Task: estimate the scattering in proportion to the density of states in r²SCAN with spin-orbit coupling result for Ge2MoN4 (space group P-6m2) (temperature: 300, doping: 20).
Answer: Seebeck coefficient at room temperature and an electron concentration of 10²⁰ cm⁻³ with a scattering rate proportional to the density of states -65 μV/K and S (p = 10²⁰ cm⁻³, T = 300 K, τ⁻¹ ∝ DOS) 111 μV/K